First-principles data

Task: estimate the HSE06 hybrid DFT result for SrUO4 (space group R-3m).
Answer: unit cell volume (hexagonal axes, Z = 3) 243.6 Å³

Task: estimate the MACE-MPA-0 (machine-learned potential) result for CGSe (CuGaSe₂) (space group P6₃/mmc, No. 194).
Answer: unit cell volume (8 atoms) 187.3 Å³

Task: estimate the PBE+D3(BJ) result for magnesium silicon nitride (MgSiN₂) (space group R3m, No. 160).
Answer: unit-cell volume (hexagonal axes) 129.3 Å³ and number of formula units Z 3

Q: What does rVV10 give for TlSbSTe (space group Pmm2, No. 25)?
A: The unit-cell volume is 355.9 Å³ and the number of formula units Z is 3.

Task: estimate the PET-MAD-S 1.6+D3(BJ) (machine-learned potential) result for AlAsS4 (space group I-4).
Answer: unit-cell volume 280.8 Å³, number of atoms in the cell 12 and volume per atom 23.40 Å³

Q: What does r2SCAN meta-GGA give for barium hafnium oxide (Ba₃HfO₅) (space group P2₁/m, No. 11)?
A: The unit cell volume is 326.5 Å³, the number of atoms in the cell is 18 and the volume per atom is 18.14 Å³.

Q: What does r2SCAN+rVV10 give for Ba3MgSb2O9 (space group P63/mmc)?
A: The unit cell volume (Z = 2) is 424.5 Å³.

Q: What does PET-OMat-S (machine-learned potential) give for zinc-blende aluminum monophosphide?
A: The volume of the unit cell (8 atoms) is 167.1 Å³.

Task: estimate the rVV10 result for C₃H₃IO₂ (space group Cmce, No. 64).
Answer: cell volume V (Z = 8) 950.3 Å³ and volume per atom 13.20 Å³

Q: What does r2SCAN meta-GGA give for hafnium(IV) silicate (HfSiO₄) (space group Cmmm, No. 65)?
A: The unit cell volume (12 atoms) is 120.8 Å³.

Q: What does r2SCAN meta-GGA give for HfZrNb₁₄ intermetallic (space group Cmmm, No. 65)?
A: The unit cell volume is 593.3 Å³ and the number of formula units Z is 2.

Task: estimate the rev-vdW-DF2 result for alpha-potassium lutetium double tungstate.
Answer: unit cell volume 621.6 Å³, number of formula units Z 4 and volume per atom 12.95 Å³

Q: What does PET-OMat-S (machine-learned potential) give for titanium silver indium nitride (Ti₄AgInN₂) (space group P-6m2, No. 187)?
A: The unit cell volume (Z = 1) is 113.4 Å³.

Q: What does DFT-LDA give for YScCdAg intermetallic (space group F-43m, No. 216)?
A: The unit cell volume (Z = 4) is 340.2 Å³ and the volume per atom is 21.26 Å³.

Q: What does r2SCAN+D4 give for lanthanum gallium selenide (La₂Ga₂Se) (space group R-3m, No. 166)?
A: The volume of the unit cell (hexagonal axes) is 384.9 Å³ and the number of formula units Z is 3.

Q: What does r2SCAN meta-GGA give for magnesium nickel silicide (MgNi₃Si₂) (space group P6₃/mmc, No. 194)?
A: The volume of the unit cell (Z = 2) is 147.0 Å³.